AMSET, without screening, in r2SCAN with spin-orbit coupling run on Tl2CdSnTe4 (I-42m), temperature: 900, carriers: electrons, doping: 19 finished: n-type carrier mobility at 900 K computed with AMSET = 17 cm²/Vs, thermoelectric power from AMSET for 10¹⁹ electrons/cm³ at 900 K = -403 μV K⁻¹, peak n-type thermoelectric power factor S²σ at 900 K from AMSET = 11.9 μW/(cm K²)
r2SCAN+rVV10 shifted to the HSE06 gap run on PtTiSe4 (P2/m) finished: calculated E_onset − E_g = 0.31 eV, energy at which direct absorption first reaches 10 per micrometre = 0.92 eV, α_dir(589 nm) = 22 per μm, theoretical maximum power conversion efficiency of a 0.5 μm thick solar cell from direct absorption = 10.7 %
r2SCAN with HSE06 band edges run on Ba4Zr3O10 (I4/mmm), Ba_Zr, site multiplicity 4, Wyckoff letter e, coordinates 0 0 0.14 (remark: further charges may be stable) finished: (0/-2) transition level above the valence band = 1.85 eV, (0/-2) transition level below the conduction band = 2.83 eV
r2SCAN+rVV10 run on C13H14N2O3S (P-1) finished: electron effective mass at 16° from the normal to the ac plane = 2.6 m0, electron effective mass along a direction 16° from [100] = 3.8 m0
HSE06 run on CaZr0.25Sn0.75O3 (Pnma), random alloy finished: calculated electronic band gap E_g with SOC included = 4.75 eV, calculated E_g^dir = 4.89 eV
HSE06 run on RbKBi2O4 (C2) finished: formation enthalpy = -1.30 eV per atom
r2SCAN+U+rVV10 shifted to the HSE06 gap run on InSnVCl6 (P312) finished: static refractive index n(0) = 2.11, electronic contribution to the dielectric constant = 4.47, index of refraction n for 589 nm light = 1.71, Δn (long-wavelength limit) = 0.186, double refraction for 589 nm light = 0.517, energy at which direct absorption first reaches 1 per micrometre = 1.71 eV
r²SCAN run on Sr3PbS4 (P4/mmm), at the lattice parameters of Sr3CaS4 finished: electron effective mass = 0.23 m0
r2SCAN+rVV10 run on CsLiCeTe3 (P21/m) finished: ⟨q_Bader⟩(Cs) = 0.79 e, ⟨q_Bader⟩(Li) = 0.87 e, ⟨q_Bader⟩(Ce) = 1.69 e, ⟨q_Bader⟩(Te) = -1.12 e
r2SCAN with HSE06 band edges run on NbFeSb (F-43m), Sb vacancy finished: luminescence band width at 300 K for capture of a hole by the defect with charge -1 = 0.21 eV
r²SCAN run on BaCuAs (P213), (001) slab, d_slab = 9.9 Å finished: calculated lowest direct bandgap = 1.224 eV
r²SCAN run on Pb3Cd3(BO3)4 (P63/m) finished: hole effective mass in the ab plane = 10 m0, m*_h,∥c = 0.99 m0
r²SCAN run on CoNiB (I4/mcm), random alloy finished: atomic volume = 8.6 A^3/atom
r²SCAN run on σ-Ta2Al (P42/mnm), +0.5% uniaxial strain along [100] finished: c-axis length = 5.189 Å, density = 12.64 g/cc, mean nearest-neighbor separation = 2.657 Å, smallest first-neighbour distance of aluminum = 2.679 Å, maximum distance from Al to its first-shell neighbors = 3.066 Å, mean lateral strain ε_lat = -0.119 %; vs expt.: unstrained Ta2Al (Nb2Al type, P42/mnm): a = 9.828, c = 5.232 Å; unstrained Ta2Al (P42/mnm): density = 12.774 g/cm³ (X-ray)
r2SCAN+rVV10 shifted to the HSE06 gap run on UHSBr (R3m) finished: calculated E_onset − E_g = 0.42 eV, energy at which direct absorption first reaches 10 per micrometre = 2.70 eV, α_dir(589 nm) = 0.00 per μm, theoretical maximum power conversion efficiency of a 0.5 μm thick solar cell from direct absorption = 7.3 %
BEEF-vdW run on antifluorite dimagnesium carbide finished: calculated lowest direct bandgap = 1.330 eV